{"formula": "Cmc21 Rb2S3(100) on Pn-3m Cu2O(110)", "xc": "r²SCAN+rVV10 with HSE06 band edges", "valence offset (film less substrate) [eV]": -0.14, "conduction offset (film less substrate) [eV]": 0.31}
{"formula": "Rb8HBr3Cl4", "sg": "R-3m", "xc": "HSE06", "calculated band gap with spin-orbit coupling [eV]": 4.25}
{"formula": "Ba8AgAu3", "sg": "R-3m", "xc": "r²SCAN+rVV10", "mean Bader basin volume (Ba) [Å³]": 47.4, "mean Bader basin volume (Ag) [Å³]": 49.5, "mean Bader basin volume (Au) [Å³]": 48.9}
{"formula": "Ba8RhAgAu2", "sg": "P2/m", "xc": "r²SCAN", "formation energy [eV/atom]": -0.39}